Simulation summary

monoclinic La$_{2}$RhCu (P2$_{1}$/m)
functional: DFT (r2SCAN)
bulk modulus: 62 GPa

rhombohedral Rb$_{2}$Np$_{3}$IrO$_{12}$ (R-3m)
functional: DFT (r2SCAN)
Ir–O nearest-neighbor distance: 1.96 angstrom
Np–O nearest-neighbor distance: 2.00 angstrom
Rb–O nearest-neighbor distance: 3.33 angstrom

monoclinic InGeF$_{7}$ (P2$_{1}$)
functional: DFT (r2SCAN)
mean onsite force constant of the indium atoms: 281 N/m
mean onsite force constant of the germanium atoms: 582 N/m
mean onsite force constant of the fluorine atoms: 158 N/m

Cu2PdGe (I-4m2)
functional: DFT (r2SCAN)
absorptive part of the interband relative permittivity at 0.5 eV: 55
absorptive part of the interband relative permittivity at 0.75 eV: 47
absorptive part of the interband relative permittivity at 1 eV: 23
absorptive part of the interband relative permittivity at 1.25 eV: 16
absorptive part of the interband relative permittivity at 1.5 eV: 15
absorptive part of the interband relative permittivity at 2 eV: 14

monoclinic FeMn$_{2}$Te$_{4}$ (C2/m)
functional: PET-OMat-S (machine-learned potential)
lowest optical phonon frequency at Γ (imaginary shown as negative): 58.99 1/cm

Ba3SrNb2O9 (P-3m1)
functional: DFT (r2SCAN)
optical dielectric constant calculated with r2SCAN: 4.23

gamma-TiAl (P4/mmm), -1% uniaxial strain along [001]
functional: hybrid DFT (HSE06)
remark: without LO-TO splitting
highest Γ-point phonon frequency: 305 1/cm

hexagonal Ta$_{4}$GeSiC$_{2}$ (P-6m2)
functional: DFT (r2SCAN)
DOS at the Fermi level (SOC included): 0.29 per eV per atom

NaGeSe2 (P2/m)
functional: r2SCAN+rVV10 shifted to the HSE06 gap
computed absorption onset relative to the band gap: 0.48 eV
energy at which direct absorption first reaches 10 per micrometre: 3.19 eV
direct absorption coefficient at 589 nm: 3.4 per μm
limiting efficiency of a 0.5-micrometre-thick solar cell based on the direct absorption spectrum: 23.1 %

Ti2InC (P63/mmc), +2.4% biaxial strain in the (10-10) plane
functional: DFT (r2SCAN)
volume per atom: 15.6 Å³/atom

cubic Ba$_{2}$FeTaO$_{6}$ (Fm-3m)
functional: PBEsol+U+SOC
remark: not the ground state
largest local spin magnetic moment μ$_{spin}$: 4.366 Bohr magnetons
maximum absolute local orbital moment: 0.017 Bohr magnetons

monoclinic CdS$_{6}$I$_{2}$ (C2/m)
functional: r2SCAN+rVV10
E$_{hull}$: 40 meV per atom
energy of cohesion: 2.72 eV/atom
density: 3.71 g/cm³
ΔE$_{f}$ with SOC: -0.192 eV/atom

tetragonal Zr$_{5}$WZn$_{2}$ (I4/mmm)
functional: DFT-PBEsol
E$_{f}$: -0.08 eV/atom

rock-salt EuSe
functional: LAK
elastic tensor component C$_{33}$: 106 GPa
elastic tensor component C$_{44}$: 24.1 GPa
elastic tensor component C$_{66}$: 24.1 GPa
experiment: C44 22.8 GPa (NaCl type, single crystal)

orthorhombic KNbB$_{2}$O$_{6}$ (Pmn2$_{1}$)
functional: r2SCAN shifted to the HSE06 gap
energy at which direct absorption first reaches 1 per micrometre: 5.53 eV
computed absorption onset relative to the band gap: 0.61 eV
energy at which direct absorption first reaches 10 per micrometre: 5.84 eV
direct absorption coefficient at 589 nm: 0.00 per μm
limiting efficiency of a 0.5-micrometre-thick solar cell based on the direct absorption spectrum: 0.0 %

thortveitite-type Zn$_{2}$V$_{2}$O$_{7}$
functional: DFT (r2SCAN)
E$_{f}$: -2.22 eV/atom